DFT results

r²SCAN gives AuGeY₂ (P2₁/m) a lightness (L*) of 75, an a* of -1, a CIELAB yellow-blue coordinate b* of 7 and a CIELAB chroma C* of 7.
r²SCAN predicts that Hf3Ru2 (P4/mmm) has a lightness (L*) of 77, an a* of -2, a CIELAB yellow-blue coordinate b* of 4 and a CIELAB chroma C* of 5.
r²SCAN gives InSZr₂ (R3m) a lightness (L*) of 79, an a* of 0.00, a CIELAB yellow-blue coordinate b* of 2 and a CIELAB chroma C* of 2.
r²SCAN gives Al₄GaTi₅ (P4/mmm) a lightness (L*) of 75, an a* of 0.00, a CIELAB yellow-blue coordinate b* of 0.00 and a CIELAB chroma C* of 0.00.
r²SCAN predicts that La2Ni3PtP4 (P-4m2) has a lightness (L*) of 73, an a* of 3, a CIELAB yellow-blue coordinate b* of 2 and a CIELAB chroma C* of 3.
r²SCAN predicts that Au₅Li₃ (Cmmm) has a lightness (L*) of 87, an a* of 3, a CIELAB yellow-blue coordinate b* of 10 and a CIELAB chroma C* of 11.
r²SCAN predicts that GaGeMg₂ (P2₁/m) has a lightness (L*) of 78, an a* of -2, a CIELAB yellow-blue coordinate b* of -9 and a CIELAB chroma C* of 9.
r²SCAN predicts that AuS₂Sc₄ (Cmcm) has a lightness (L*) of 72, an a* of 2, a CIELAB yellow-blue coordinate b* of 6 and a CIELAB chroma C* of 7.
r²SCAN predicts that PdZr₃ (Pm3̄n) has a lightness (L*) of 86, an a* of -3, a CIELAB yellow-blue coordinate b* of 6 and a CIELAB chroma C* of 6.
r²SCAN predicts that Mg₃NY₃ (Fd3̄m) has a lightness (L*) of 74, an a* of 7, a CIELAB yellow-blue coordinate b* of 1 and a CIELAB chroma C* of 7.
r²SCAN+rVV10 predicts that Ac₂HgO₂ (I4/mmm) has a lightness (L*) of 44, an a* of 17, a CIELAB yellow-blue coordinate b* of -10 and a CIELAB chroma C* of 20.
r²SCAN gives In₂Nb (P4/mmm) a lightness (L*) of 74, an a* of 0.00, a CIELAB yellow-blue coordinate b* of -3 and a CIELAB chroma C* of 3.
r²SCAN gives CuHf₃ (P4/mmm) a lightness (L*) of 81, an a* of -4, a CIELAB yellow-blue coordinate b* of 9 and a CIELAB chroma C* of 10.
r²SCAN gives MgPd6Au5 (Cmmm) a lightness (L*) of 82, an a* of 1, a CIELAB yellow-blue coordinate b* of 7 and a CIELAB chroma C* of 7.
r²SCAN gives Al₂GeTi (I4/mmm) a lightness (L*) of 80, an a* of 2, a CIELAB yellow-blue coordinate b* of -2 and a CIELAB chroma C* of 3.
r²SCAN predicts that MnNb₂Ta₂ (I4/mmm) has a lightness (L*) of 82, an a* of 1, a CIELAB yellow-blue coordinate b* of 2 and a CIELAB chroma C* of 2.